Simulation summary

We ran PBE+U on Gd₂Mn₃Sb₄S₁₂ (Cm) and found that its unit cell volume (42 atoms) is 921.9 Å³.
We ran SevenNet-0 (machine-learned potential) on MgIn₂SiN₄ (I4̄2m) and found that its volume of the unit cell is 215.1 Å³, its number of formula units Z is 2 and its volume per atom is 13.44 Å³.
When Mg₃V₂O₈ (C2/m) is calculated with r2SCAN meta-GGA, the unit cell volume is 283.4 Å³ and the number of formula units Z is 2.
We ran r2SCAN meta-GGA on LaIrSn₂ (Immm) and found that its volume of the unit cell is 784.3 Å³ and its number of atoms in the cell is 32.